## LuPt3Ge (space group P4mm)
DFT-r2SCAN results
DOS near EF (about ±0.2 eV): 0.346 states/eV per atom
GH: 48.92 GPa
Young's modulus E in the Hill approximation: 130.8 GPa
c11: 204.2 GPa
c12: 106.6 GPa
c13: 92.23 GPa

## rhombohedral C3H12BN (space group R3m, #160), pressurized to 3 GPa
rVV10 results
volume: 6.6 A^3/atom

## monoclinic Bi3TeS6 (space group P2_1/m, #11), non-spin-polarized
r2SCAN+rVV10 results
volume: 25.9 A^3/atom

## GaSe(0001) (P6_3/mmc) on top of tetragonal InGaSb2(112) [zincblende (110)]
r2SCAN+rVV10 results
interface separation energy: 0.188 J m⁻²
minimum atom–atom distance between film and substrate: 3.75 Å
interfacial dipole energy: -0.0449 eV

## tetragonal Cs2GeCl5Br (space group I4mm, #107), substitutional Te on the Br site, 1 of 4 replaced
optB88-vdW results
theoretical HOMO-LUMO gap: 0.000 eV

## cubic Rh3Sc(311) slab (space group Pm-3m, #221), 3.5-Å-thick slab
PET-OMAD-S (machine-learned potential) results
γ_surf: 2.32 J m⁻²

## orthorhombic Bi3Sr2 (space group Pnna, #52)
r2SCAN with spin–orbit coupling results
remark: The undoped crystal's own electrons and holes change the coefficient by 10 μV/K or more up to 10²¹ per cm³ at 300 K, up to 10²¹ at 600 K and up to 10²¹ at 900 K, and the second set's often at heavier doping and lower temperature too. Those values, of which some even have their sign reversed, hang on the overlap, and on giving electrons and holes the same relaxation time. r2SCAN can close a real gap. HSE06 gives these bands no gap
Seebeck tensor component Scc at 300 K without doping: -6 uV/K
Seebeck tensor component Scc at 600 K without doping: -11 uV/K
Seebeck tensor component Scc at 900 K without doping: -16 uV/K

## triclinic CdC7H2O6·3H2O (space group P1, #1)
DFT-r2SCAN results
compression modulus: 30 GPa

## orthorhombic In5Se5Br (space group Pmn2_1, #31)
r2SCAN+rVV10 results
E_form: -0.69 eV per atom

## monoclinic HfMgK2S4 (space group P2/m, #10)
DFT-r2SCAN results
Mg-site Vzz: 0.75 ×10²¹ V/m²
asymmetry parameter of the electric field gradient at Mg: 0.18
absolute value of the nuclear quadrupole coupling constant of magnesium: 3.60 MHz
Mg NQR frequency ν_NQR (highest line): 1.07 MHz
Hf-site Vzz: -14.3 ×10²¹ V/m²
asymmetry parameter of the electric field gradient at Hf: 0.27

## monoclinic Sm2O3 (space group C2/m, #12)
DFT-r2SCAN results
calculated density: 7.74 g/cm^3
E_compound − E_competing phases: 14 meV per atom
experiment: density 7.43 g/cm³ (monoclinic)

## tetragonal Sn(110) on top of β-SiB3(010)
r2SCAN+rVV10 results
remark: this method failed a lab check: work of separation
interface separation energy: 2.13 J m⁻²

## orthorhombic Sr2GeO4 (space group Fddd, #70), substitutional F on the O site
r2SCAN with HSE06 band edges results
zero-phonon line for hole capture in charge state -1: 3.48 eV
lattice relaxation energy for hole capture by the -1 charge state: 1.43 eV
mean energy of the phonons coupled to hole capture by a centre of charge -1: 47 meV
lower bound on the electron–phonon coupling strength (Huang–Rhys S) for hole capture at defect charge -1: 30.3
crossing-point barrier for nonradiative multiphonon hole capture by the center in charge state -1: 0.73 eV
peak emission energy Eem for hole capture at charge -1 (if radiative): 2.04 eV

## I4/mmm Sr3Ti2O7(001) on I-42d CuAlTe2(001)
r2SCAN+rVV10 with HSE06 band edges results
VBM of the film relative to the substrate: -0.06 eV
CBM of the film relative to the substrate: 1.28 eV

## glassy tantalum-oxygen (28.6 at.% Ta and 71.4 at.% O), substitutional H on the O site, site average
DFT-HSE06 results
remark: this method missed its lab check; a learned potential made the glass; only 1 of 6 sites gave a value
unrelaxed charge transition level from E_VBM, +1 → 0 in the +1 geometry: 4.72 eV
vertical charge transition level below the CBM, charge +1 to 0: 0.16 eV

## monoclinic Lu3TbBr6 (space group P2/m, #10)
r2SCAN+rVV10 results
shear modulus: 16 GPa
E: 39 GPa